Simulation summary

## VZrP (P-62m, No. 189)
DFT-PBEsol results
total magnetic moment per formula unit: 0.97 μB

## AlCoZr<sub>4</sub> (P4/mcc, No. 124)
DFT-r2SCAN results
total magnetic moment per formula unit: 0.00 μB

## EuHCl (europium hydride chloride) (P4/nmm, No. 129)
PBEsol+U results
total magnetic moment per formula unit: 7.00 μB

## Au<sub>2</sub>Sr<sub>3</sub>O<sub>4</sub> (P2<sub>1</sub>/c, No. 14)
DFT-r2SCAN results
total magnetic moment per formula unit: 0.00 μB

## FeC<sub>2</sub> (iron dicarbide) (Pmmn, No. 59)
DFT-PBEsol results
total magnetic moment per formula unit: 0.47 μB

## Ni<sub>4</sub>Pt<sub>3</sub> (Immm, No. 71)
OFR2 results
total magnetic moment per formula unit: 4.03 μB

## FeCrP (Pnma, No. 62)
DFT-r2SCAN results
total magnetic moment per formula unit: 0.00 μB

## Sn<sub>2</sub>RbCsI<sub>4</sub>Br<sub>2</sub> (Pmc2<sub>1</sub>, No. 26)
r2SCAN+rVV10 results
total magnetic moment per formula unit: 0.00 μB

## V<sub>5</sub>Li<sub>4</sub>O<sub>10</sub> (P1, No. 1)
r2SCAN+U results
total magnetic moment per formula unit: 1.00 μB

## SnInMn (I4mm, No. 107)
DFT (LDA) results
remark: another spin order may be lower
total magnetic moment per formula unit: 3.24 μB

## W<sub>3</sub>SbSe<sub>5</sub> (Cm, No. 8)
r2SCAN+rVV10 results
total magnetic moment per formula unit: 0.00 μB

## CaBaSiO<sub>4</sub> (P3, No. 143)
DFT-r2SCAN results
total magnetic moment per formula unit: 0.00 μB

## VMnNiIr (Pmmm)
DFT-r2SCAN results
total magnetic moment per formula unit: 2.41 μB

## Zn<sub>3</sub>Ni<sub>4</sub>Co<sub>2</sub>Ta<sub>3</sub> (P-3m1, No. 164)
DFT-r2SCAN results
total magnetic moment per formula unit: 0.00 μB

## CrOBr (chromium oxybromide) (Pmmn, No. 59)
r2SCAN+U+rVV10 results
remark: the magnetic order is undecided
total magnetic moment per formula unit: 3.0 μB

## Ni<sub>2</sub>SrO<sub>4</sub> (P2<sub>1</sub>/m, No. 11)
r2SCAN+U results
total magnetic moment per formula unit: 2.00 μB